{"formula": "Pt2 Zn1 Zr1", "sg": "Fm-3m", "xc": "r²SCAN", "formation energy [eV per atom]": -0.9}
{"formula": "HgBe4Se2Te3", "sg": "R3m", "xc": "SevenNet-0 (machine-learned potential)", "formation energy [eV per atom]": -0.4}
{"formula": "Au2 Ga1 La1 Sn1", "sg": "P4/nmm", "xc": "r²SCAN", "formation energy [eV per atom]": -0.7}
{"formula": "WNi3Cu2", "sg": "P21/m", "xc": "r²SCAN", "formation energy [eV per atom]": 0.0}